Simulation summary

r2SCAN with spin–orbit coupling predicts that BaPdS₂ [Cmcm, orthorhombic] has a VB spin splitting of 0.00 meV, a spin-splitting coefficient αVB of 0.00 eV Å, a spin-orbit-induced spin splitting in the conduction band of 0.00 meV and a linear spin-splitting coefficient of the conduction band of 0.00 eV Å.